Computed values

MnSb₄Se₇ (C2/m, #12), ↑↑↓ by LDA (remark: doubtful) → relative total energy (ferromagnetic start = 0) -15.42 meV per Mn atom
anti-K2NiF4-type K₄OBr₂ by r²SCAN with spin–orbit coupling → ratio of a-axis electrical conductivity to relaxation time at 900 K without doping 0.0023 ×10¹⁸ per Ω m s, undoped electrical conductivity over relaxation time along the c axis at 900 K 0.0015 ×10¹⁸ per Ω m s